DFT results

- GeSi2As3 (C2/m): r2SCAN+rVV10 mean Bader basin volume (Ge) 19.1 Å³, mean Bader basin volume (Si) 15.6 Å³, mean Bader basin volume (As) 29.6 Å³